Q: What does DFT-PBEsol give for tetragonal AgGa2Ge [P4/mmm]?
A: The volume of the unit cell (4 atoms) is 70.49 Å³.

Task: estimate the PW91 result for cubic Mo [Fm-3m].
Answer: volume of the unit cell 64.09 Å³ and number of atoms in the cell 4

Task: estimate the DFT-HSE06 result for TiPt3Au2 [Cmmm].
Answer: volume of the unit cell 189.3 Å³ and number of formula units Z 2

Task: estimate the DFT-r2SCAN result for tetragonal La2Ag3ZnIn4 [P-4m2].
Answer: volume of the unit cell (Z = 1) 241.5 Å³

Q: What does DFT-PBE give for orthorhombic Mg7SiN6 [Ibam]?
A: The volume of the unit cell (56 atoms) is 648.5 Å³.

Q: What does DFT-HSE06 give for trigonal MgZn4Te5 [P3m1]?
A: The volume of the unit cell is 599.4 Å³ and the number of atoms in the cell is 20.

Task: estimate the DFT-r2SCAN result for rhombohedral Cs2(PF6)I [R-3m].
Answer: volume of the unit cell (hexagonal axes, 60 atoms) 1525 Å³

Task: estimate the PET-OMat-S (machine-learned potential) result for rhombohedral IrCo [R-3m].
Answer: volume of the unit cell (hexagonal axes, Z = 6) 156.2 Å³

Task: estimate the r²SCAN+rVV10 result for InTeBr [P3m1].
Answer: volume of the unit cell 110.7 Å³ and number of atoms in the cell 3

Task: estimate the r²SCAN+rVV10 result for triclinic FrBi2S4 [P-1].
Answer: volume of the unit cell 415.7 Å³, number of atoms in the cell 14 and volume per atom 29.69 Å³

Q: What does r²SCAN+rVV10 give for orthorhombic SrCa(CO3)2 [Pmc2_1]?
A: The volume of the unit cell is 236.8 Å³ and the number of formula units Z is 2.

Q: What does vdW-DF-cx give for orthorhombic TlCaI2Br [Cmcm]?
A: The volume of the unit cell is 719.4 Å³ and the number of formula units Z is 4.

Q: What does r²SCANh give for monoclinic InGaTe2 [C2/m]?
A: The volume of the unit cell is 551.8 Å³, the number of formula units Z is 4 and the volume per atom is 34.49 Å³.

Task: estimate the SevenNet-0 (machine-learned potential) result for monoclinic Rb2Na2Cd2TeSe3 [Pm].
Answer: volume of the unit cell 331.7 Å³ and number of atoms in the cell 10

Task: estimate the DFT (LDA) result for NiSi [P63/mmc].
Answer: volume of the unit cell 57.92 Å³ and number of atoms in the cell 4

Task: estimate the DFT-r2SCAN result for tetragonal Ca2NiCoN2 [P4_2/mnm].
Answer: volume of the unit cell 176.4 Å³ and number of formula units Z 2

Q: What does DFT-r2SCAN give for hexagonal BaCu2 [P6/mmm]?
A: The volume of the unit cell (3 atoms) is 73.62 Å³.

Task: estimate the r²SCAN+rVV10 result for Ge3Se4 [C2/m].
Answer: volume of the unit cell (84 atoms) 2243 Å³ and volume per atom 26.70 Å³

Q: What does PET-MAD-S 1.6 (machine-learned potential) give for monoclinic ZnCd2C3N6 [C2/m]?
A: The volume of the unit cell is 293.4 Å³ and the number of atoms in the cell is 24.

Task: estimate the SevenNet-0+D3(BJ) (machine-learned potential) result for CO2 [P42/mnm] (remark: doubtful: it relaxed to a cell whose proportions differ from the given one's by over 8%).
Answer: volume of the unit cell (Z = 2) 86.33 Å³ and volume per atom 14.39 Å³

Task: estimate the MACE-MPA-0 (machine-learned potential) result for Ta2WCN2 [Pm] (remark: doubtful: it relaxed to a cell whose proportions differ from the given one's by over 8%).
Answer: volume of the unit cell (6 atoms) 67.31 Å³

Task: estimate the DFT-r2SCAN result for Pt2Zn [I4/mmm].
Answer: volume of the unit cell 87.12 Å³ and number of formula units Z 2

Task: estimate the DFT-PBE result for cubic KF [Fm-3m].
Answer: volume of the unit cell (Z = 4) 159.3 Å³ and volume per atom 19.92 Å³

Task: estimate the r²SCAN+D3(BJ) result for In5GaSe6 [Cm].
Answer: volume of the unit cell 687.0 Å³ and number of formula units Z 2